NaNdSe2 in R-3m, at 300 K by r2SCAN+rVV10 -> median heat-carrier speed in the most thermally conductive direction 1.5 km s⁻¹, median τph (heat carriers, highest-κ direction) 11 ps
Sr2InGaO5 in Cmc2_1, orthorhombic, calculated at 600 K by r2SCAN -> median heat-carrier speed in the most thermally conductive direction 2.0 km s⁻¹, median τph (heat carriers, highest-κ direction) 2.1 ps
ZrAl8C7 in R-3m, rhombohedral, calculated at 600 K by r2SCAN -> median heat-carrier speed in the most thermally conductive direction 3.1 km s⁻¹, median τph (heat carriers, highest-κ direction) 2.4 ps
KSbO2 in C2/c, monoclinic, calculated at 300 K by r2SCAN -> median group velocity of heat-carrying phonons along the direction of lowest thermal conductivity 1.3 km s⁻¹, median lifetime of phonons carrying heat along the worst-conducting direction 8.0 ps
2H-MoSeS, calculated at 600 K by r2SCAN+rVV10 -> median group velocity of heat-carrying phonons along the direction of lowest thermal conductivity 1.5 km s⁻¹, median lifetime of phonons carrying heat along the worst-conducting direction 46 ps
InOCl in Pmmn, orthorhombic, calculated at 600 K by r2SCAN+rVV10 -> median group velocity of heat-carrying phonons along the direction of lowest thermal conductivity 1.3 km s⁻¹, median lifetime of phonons carrying heat along the worst-conducting direction 22 ps
LiCrS2 in P-3m1, trigonal, calculated at 600 K by r2SCAN -> median group velocity of heat-carrying phonons along the direction of lowest thermal conductivity 1.9 km s⁻¹, median lifetime of phonons carrying heat along the worst-conducting direction 2.3 ps